Mg6Cu16Si7 [Fm-3m]
functional: DFT (PBEsol)
unit-cell volume (116 atoms): 1543 Å³

Y2IrAl [P21/m]
functional: r2SCAN meta-GGA
cell volume V: 187.8 Å³
number of atoms in the cell: 8
volume per atom: 23.48 Å³

ordered Ba0.5Sr0.5Cu [P4/mmm]
functional: DFT (PBEsol)
volume of the unit cell: 106.4 Å³
number of atoms in the cell: 4
volume per atom: 26.60 Å³

C16H11Cl2NO4 [P-1]
functional: r²SCAN+rVV10
unit-cell volume: 715.4 Å³
number of formula units Z: 2